Calculated properties

Q: What does r²SCAN+rVV10 give for Ag₂BaS₂ (0001)/Si (100), fit 3?
A: The work of separation (WoS) is 1.13 J m-2, the shortest nearest-neighbor distance across the interface is 2.23 Å and the dipole potential step across the interface is -1.00 eV.

Task: estimate the r2SCAN result for Ta₃GeC in Cmcm.
Answer: calculated energy gap 0.00 eV

Task: estimate the SCAN+rVV10 result for Lu₃NbO₇ in Cmcm (remark: doubtful: the cell isn't fully relaxed).
Answer: atomic volume 12.3 A^3/atom

Q: What does N12 give for the neutral Se_Te defect (site 1 of 4) in Cd₆SSeTe₄ in P3m1 (36-atom simulation cell)?
A: The calculated maximum bandgap in the neighbourhood of the Fermi energy is 0.225 eV and the calculated E_LUMO − E_HOMO is 0.225 eV.

Task: estimate the PBEsol+DMFT result for Fe8Sn in I4/mmm.
Answer: calculated energy gap 0.00 eV

Q: What does r2SCAN give for HfCrRuGa in F4̄3m?
A: The bulk elastic modulus is 171 GPa.

Q: What does HSE06+BSE give for AgRbK₂Cl₄ in P2/m?
A: The lowest direct exciton binding energy is 1.471 eV, the spectral reflectance at 589 nm is 7.952 % and the RI at 589 nm is 1.786.

Task: estimate the r²SCAN+rVV10 result for KGeNbO₅ in Pna2₁.
Answer: magnetic moment 0.00 μB per atom

Q: What does LDA give for ZnCd₂Se₃ in I2₁2₁2₁ (remark: doubtful: it includes the strain energy of another functional's geometry)?
A: The heat of formation is -0.45 eV/atom.

Q: What does HISS give for Ba₄AlGaTe₈ in Pm?
A: The calculated energy gap is 0.00 eV.

Task: estimate the HSE06 result for Nd₂NiMnO₆ double perovskite (remark: 4f moments left out).
Answer: highest Mn on-site moment magnitude within atom-centered spheres 2.72 Bohr magnetons and highest Ni on-site moment magnitude within atom-centered spheres 1.67 Bohr magnetons

Q: What does r2SCAN give for CuAl in P2₁2₁2₁?
A: The Fermi-level DOS projected onto Cu 3d orbitals (per eV per Cu atom) is 0.079 and the Fermi-level DOS projected onto Al 3p orbitals (per eV per Al atom) is 0.21.